{"compound": "ordered YInSe0.5S2.5", "space_group": "Cm", "method": "PET-MAD-S 1.6+D3(BJ) (machine-learned potential)", "unit cell volume [Å³]": 521.5, "number of atoms in the cell": 20}
{"compound": "GaHgSbS", "space_group": "R3m", "method": "PBEsol+D3(BJ)", "unit cell volume (hexagonal axes, Z = 3) [Å³]": 312.7, "volume per atom [Å³]": 26.06}
{"compound": "ThAu2Al2", "space_group": "P4/nmm", "method": "r2SCAN meta-GGA", "unit cell volume (10 atoms) [Å³]": 201.2, "volume per atom [Å³]": 20.12}
{"compound": "SnHfW2Te8", "space_group": "C2/m", "method": "DFT (PBEsol)", "unit cell volume (Z = 2) [Å³]": 687.0, "volume per atom [Å³]": 28.62}
{"compound": "Al3Ti3C5", "space_group": "P63/mmc", "method": "DFT (PBEsol)", "unit cell volume (Z = 2) [Å³]": 232.1}
{"compound": "Ba6BiLiN2", "space_group": "P-6m2", "method": "SevenNet-0 (machine-learned potential)", "unit cell volume [Å³]": 380.3, "number of atoms in the cell": 10}
{"compound": "Au2SiSb", "space_group": "R-3m", "method": "PET-OMAD-S (machine-learned potential)", "unit cell volume (hexagonal axes) [Å³]": 235.6, "number of formula units Z": 3}
{"compound": "GaMgPr", "space_group": "P-62m", "method": "DFT (PBEsol)", "unit cell volume (9 atoms) [Å³]": 215.2}
{"compound": "BaAu2", "space_group": "P6/mmm", "method": "PW91", "unit cell volume (Z = 1) [Å³]": 85.61}
{"compound": "ordered Hg0.5Cd0.5Se0.75Te0.25", "space_group": "Pm", "method": "SG4", "unit cell volume (8 atoms) [Å³]": 240.5}
{"compound": "Rh2CdO4", "space_group": "Fd-3m", "method": "r2SCANh", "unit cell volume (56 atoms) [Å³]": 672.6}
{"compound": "Al2S3", "space_group": "I41md", "method": "r2SCAN meta-GGA", "unit cell volume [Å³]": 478.9, "number of atoms in the cell": 20}
{"compound": "LiNbO3-type SnZnO3", "method": "r2SCAN meta-GGA", "unit cell volume (hexagonal axes) [Å³]": 337.2, "number of formula units Z": 6}
{"compound": "MgY4La15", "space_group": "P4/mmm", "method": "r2SCAN meta-GGA", "unit cell volume (20 atoms) [Å³]": 742.8, "volume per atom [Å³]": 37.14}
{"compound": "Ti4CN", "space_group": "I-4m2", "method": "PET-MAD-S 1.6 (machine-learned potential)", "unit cell volume (12 atoms) [Å³]": 155.3}
{"compound": "Cd3BN3", "space_group": "P4/mmm", "method": "DFT (PBEsol)", "unit cell volume (7 atoms) [Å³]": 92.21}
{"compound": "V3Zr", "space_group": "P4/nmm", "method": "HISS+SOC", "remark": "doubtful: it relaxed to a cell whose proportions differ from the given one's by over 8%", "unit cell volume (Z = 2) [Å³]": 125.2}
{"compound": "Zn3Sc2Si", "space_group": "Fmmm", "method": "vdW-DF-C09", "unit cell volume [Å³]": 781.6, "number of atoms in the cell": 48}
{"compound": "orthorhombic SiSe2", "space_group": "Ibam", "method": "PET-MAD-S 1.6+D3(BJ) (machine-learned potential)", "unit cell volume (Z = 4) [Å³]": 336.9}
{"compound": "TaS8", "space_group": "P1", "method": "r2SCAN+rVV10", "unit cell volume [Å³]": 452.5, "number of atoms in the cell": 18, "volume per atom [Å³]": 25.14}
{"compound": "Ti2Ni2Ga", "space_group": "P42/mnm", "method": "r2SCAN meta-GGA", "unit cell volume (20 atoms) [Å³]": 272.6}
{"compound": "Al3Cd6Eu2", "space_group": "R-3c", "method": "PBE+U", "unit cell volume (hexagonal axes) [Å³]": 1589, "number of atoms in the cell": 66}
{"compound": "In4BSb5", "space_group": "Cm", "method": "DFT-LDA", "unit cell volume [Å³]": 603.1, "number of formula units Z": 2, "volume per atom [Å³]": 30.16}
{"compound": "rock-salt BaSe", "space_group": "Fm-3m", "method": "DFT (PBEsol)", "unit cell volume [Å³]": 282.0, "number of atoms in the cell": 8}
{"compound": "Co2Ir3", "space_group": "I4/mmm", "method": "PET-OMat-S (machine-learned potential)", "unit cell volume (10 atoms) [Å³]": 130.5, "volume per atom [Å³]": 13.05}
{"compound": "Sn4Cd8Ge4AsP15", "space_group": "P1", "method": "r2SCANh", "unit cell volume [Å³]": 767.4, "number of formula units Z": 1, "volume per atom [Å³]": 23.98}
{"compound": "CoBaO2", "space_group": "P3121", "method": "r2SCAN meta-GGA", "unit cell volume [Å³]": 198.6, "number of formula units Z": 3}
{"compound": "ZnCd2Sn2Te5", "space_group": "R3m", "method": "r2SCAN+D3(BJ)-ATM", "unit cell volume (hexagonal axes, 30 atoms) [Å³]": 1111}
{"compound": "Ni3MnO4", "space_group": "P2/m", "method": "SevenNet-l3i5 (machine-learned potential)", "unit cell volume (8 atoms) [Å³]": 79.02}
{"compound": "ordered MgSi0.25Ge0.75N2", "space_group": "P1", "method": "DFT (PBE)", "unit cell volume (16 atoms) [Å³]": 189.1}
{"compound": "In7CoCu16O32", "space_group": "P1", "method": "r2SCAN+U", "unit cell volume [Å³]": 573.4, "number of atoms in the cell": 56, "volume per atom [Å³]": 10.24}
{"compound": "Zn3Cd3S5Te", "space_group": "P3m1", "method": "Stillinger-Weber (force field)", "unit cell volume [Å³]": 283.9, "number of atoms in the cell": 12}